First-principles data

crystal  space group  functional  volume-specific absorption cross-section σ_abs/V of a small sphere in H₂O (400–700 nm) [μm²/μm³]  volume-specific absorption cross-section σ_abs/V of a small sphere in H₂O (700–1350 nm) [μm²/μm³]
Ba3Au4  Cmcm, orthorhombic  r2SCAN  30  8.0
TiRhPdZn  F-43m  r2SCAN  11  6.1